Computed values

potassium iridium oxide K3IrO5 (P3121, No. 152); r2SCAN meta-GGA; energy offset ΔE to the next same-spin valence band 0.00 eV
thallium bismuth plutonium oxide TlBi2PuO8 (C2/m, No. 12); r2SCAN meta-GGA; energy offset ΔE to the next same-spin valence band 0.24 eV
sodium copper chloride Na3CuCl6 (R-3m, No. 166); r²SCAN+rVV10; energy offset ΔE to the next same-spin valence band 0.07 eV
Ca2EuBi2 (P-3m1); r²SCAN+rVV10; energy offset ΔE to the next same-spin valence band 0.00 eV
rubidium molybdenum fluoride RbMoF4 (P21/c, No. 14); r²SCAN+U; energy offset ΔE to the next same-spin valence band 0.03 eV
thallium manganese indium bromide TlMnInBr6 (P-31c, No. 163); r²SCAN+U+rVV10; energy offset ΔE to the next same-spin valence band 0.10 eV
nickel zirconium fluoride NiZrF6 (R-3, No. 148); r²SCAN+U; energy offset ΔE to the next same-spin valence band 0.00 eV
lithium gadolinium copper oxide LiGd4CuO8 (Cmmm, No. 65); r2SCAN meta-GGA; energy offset ΔE to the next same-spin valence band 0.19 eV
Na2MnGe2Se6 (I4/mcm); r²SCAN+rVV10; energy offset ΔE to the next same-spin valence band 0.00 eV
cerium molybdenum fluoride CeMoF6 (P312, No. 149); r²SCAN+U; energy offset ΔE to the next same-spin valence band 1.33 eV
magnesium nickel chloride MgNiCl4 (Imma, No. 74); r²SCAN+U; energy offset ΔE to the next same-spin valence band 0.00 eV
copper manganese vanadium oxide Cu3MnV4O14 (P1, No. 1); r²SCAN+U; energy offset ΔE to the next same-spin valence band 0.67 eV